Simulation summary

According to Boltzmann equation in r2SCAN+D4, with S's mass set to 79, AlSiS (R-3m) (temperature: 300, mass of: S, mass: 79.0) has a Tr(κph)/3 at room temperature from the phonon Boltzmann equation at the r2SCAN level, with one atomic species assigned a different mass of 27.26 W/(m K), a largest eigenvalue of κ_lat (r2SCAN, phonon BTE, T = 300 K, one element's mass altered) of 39.74 W/(m K), a κ_lat along the lowest-conductivity axis (T = 300 K, BTE, r²SCAN, mass of one atomic species changed) of 2.30 W/(m K), a κL,max/κL,min at room temperature (r²SCAN, BTE, mass of one element modified) of 17.28, an isotopically pure average lattice thermal conductivity at room temperature (r2SCAN, BTE, one element's mass changed) of 28.32 W/(m K) and a mean relative phonon linewidth at room temperature (BTE, r2SCAN, one element's mass changed) of 0.56 %.